DFT results

formula & symmetry & system & theory & remark & unpaired electrons (charge +1) & unpaired electrons (charge 0) & unpaired electrons (charge -1) \\
\hline
Te2O3F2 & P-1 & N on O's site, site 2i at 0.39 0.15 0.07 & r2SCAN+rVV10 with HSE06 band edges & further charges may be stable & 0.00 & 1 & 0.00 \\
cubic yttrium oxide & Ia-3 & magnesium replacing yttrium, Wyckoff position 24d at (0.28, 0, 0.25) & r2SCAN with HSE06 band edges & further charges may be stable & 0.00 & 1 & 0.00 \\